Simulation summary

r²SCAN+rVV10 gives K2Na(OH)3·6H2O (Cmm2) a net moment per formula unit of 0.00 μB. r²SCAN+U predicts that In3CrO6 (Ia-3) has a total magnetic moment per formula unit of 0.00 μB. r²SCANh gives ZnAlAsS (P3m1) a net moment per formula unit of 0.00 μB. r2SCAN meta-GGA gives La3V2N6 (I4/mmm) a total spin moment of 0.00 μB per formula unit. r²SCAN+rVV10 gives AgIn3As2Te2 (Pmc21) a total spin moment of 0.00 μB/formula unit. r²SCAN+rVV10 gives (O2)Al2F8 (C2) a magnetic moment of 0.00 μB per formula unit. r2SCAN meta-GGA predicts that Ce2HfN2S2 (I4/mmm) (remark: another spin order may be lower) has a total spin moment per formula unit of 1.99 μB. r2SCAN meta-GGA gives Zr2Rh (C2/m) a net magnetic moment of 0.00 μB per formula unit. r²SCAN+rVV10 predicts that Pd3Te2 (Cmcm) has a net magnetic moment of 0.00 μB per formula unit. DFT (PBE) gives MnCd2Zn3O6 (P3m1) (remark: another spin order may be lower) a net magnetic moment of 4.85 μB per formula unit. HSE06 hybrid DFT gives Li2Ti2O5 (Ccc2) a net magnetic moment per f.u. of 0.00 μ_B. DFT (PBE) gives PdNi3 (Cmmm) (remark: another spin order may be lower) a magnetic moment of 2.27 μB per formula unit. HSE06 hybrid DFT predicts that stannite Cu2HgGeTe4 (I-42m) has a net moment of 0.00 μB/formula unit. DFT (PBEsol) predicts that Pt5PdNi6 (Immm) has a total spin moment of 6.11 μB per formula unit. r2SCAN meta-GGA predicts that CsVS2 (C2/c) has a net moment of 0.00 μB/formula unit. DFT (PBEsol) predicts that PbFe2SnO6 (P4/mmm) (remark: another spin order may be lower) has a magnetic moment per formula unit of 6.45 μB. r²SCAN+rVV10 gives Ba3Sn4Bi (Cmcm) a total spin moment of 0.00 μB/formula unit. LDA (VWN) gives Au7Co (Fm-3m) (remark: not the ground state) a total spin moment per formula unit of 1.67 μB. r2SCAN meta-GGA gives MgMo2B2 (Cmmm) a net magnetic moment of 0.00 μB per formula unit. r2SCAN meta-GGA gives MgB2C2 (Pnnm) a net moment per formula unit of 0.00 μB. r2SCAN meta-GGA predicts that RbRu2O5F (I41md) has a magnetic moment per formula unit of 0.00 μB. r²SCAN+rVV10 predicts that Rb2NbI5Br (I4mm) has a net moment of 0.00 μB/formula unit. r2SCAN meta-GGA gives Ba2AgInO4 (P4/mmm) a total spin moment of 0.00 μB per formula unit. r²SCAN+rVV10 gives TcSO6F (P21/c) a total magnetic moment of 0.00 μB/formula unit. r2SCAN meta-GGA predicts that Li2CoS2 (Cm) has a net magnetic moment of 0.00 μB per formula unit. HSE06 hybrid DFT predicts that tetragonal Sr2CoMoO6 (remark: other calculations of this phase find no net moment) has a total magnetic moment of 3.0 μB/formula unit. r2SCAN meta-GGA predicts that FeBi2O6 (Pnnm) (remark: another spin order may be lower) has a magnetic moment of 2.09 μB/formula unit. r2SCAN meta-GGA predicts that Pb2GdAl3O8 (Pn-3m) has a total magnetic moment of 7.0 μB per formula unit. DFT-LDA gives U2Pt2In (P4/mbm) (remark: not the ground state) a net magnetic moment per f.u. of 2.99 μ_B. r²SCAN+rVV10 predicts that Sr5Bi2O2 (P4/mmm) has a net magnetic moment of 0.00 μB per formula unit. r²SCAN+U+rVV10 gives Hg3CrO2F6 (C2/m) a net moment per formula unit of 0.00 μB. r²SCAN+rVV10 predicts that Co5Mo3 (P4/mmm) (remark: another spin order may be lower) has a magnetic moment of 4.55 μB/formula unit.